Computed values

Calculations on CaAg3In2 (space group Cmcm) with r2SCAN yield an unscreened Drude plasma frequency ħω_p of 4.93 eV, a minimum Drude plasma frequency over polarization directions of 4.40 eV, a lowest-energy plasmon of 9.74 eV, a −ε1/ε2 at 633 nm of 0.83, a solar absorptance αs (opaque) of 26 % and a fraction of daylight transmitted by a 10-nm-thick film of 26 %.
Calculations on non-crystalline 64.2ZnO·23.5Ga₂O₃·12.3SiO₂ with r²SCAN+rVV10 (remark: a learned potential made the glass; this method failed its lab check; its conductivities tend to be low) yield a κAF at 100 K of 0.450 W/mK, a κAF at 150 K of 0.576 W/mK, a κAF at 200 K of 0.657 W/mK, a κAF at 250 K of 0.711 W/mK, a κAF at 400 K of 0.794 W/mK and a κAF at 500 K of 0.819 W/mK.
With r2SCAN, we obtain for hexagonal YNi₃Be₂ (space group #191) a (ρλ)_max (worst transport axis) of 16.6 ×10⁻¹⁶ Ω m².
Calculations on tetragonal FeCoPd₆ (space group #123) (-1.5% biaxial strain parallel to (001)) with HSE03 yield a calculated bandgap of 0.00 eV.
Calculations on C13H10Br2N2 (space group C2/c) with r²SCAN+rVV10 shifted to the HSE06 gap yield a n∞ of 1.81, an electronic part of the relative permittivity (εel) of 3.28, a 589 nm refractive index of 1.86, a static electronic birefringence of 0.321, a birefringence Δn at 589 nm of 0.376 and an Abbe coefficient of 23.
Calculations on tetragonal ZnBeTe₂ (space group #115) with HSE06 yield a calculated direct band gap of 2.79 eV and a bandgap calculated with spin–orbit coupling (SOC) of 2.22 eV.
Calculations on orthorhombic TiNi₅ (space group #65) with LDA (remark: doubtful: it includes the strain energy of another functional's geometry) yield an E_f of -0.32 eV atom⁻¹.
With r²SCAN+U, we obtain for trigonal Rb₂WF₆ (space group #164) an energy above the hull (EAH) of 0.0 meV atom⁻¹ and a volumetric mass density of 5.17 g cm⁻³.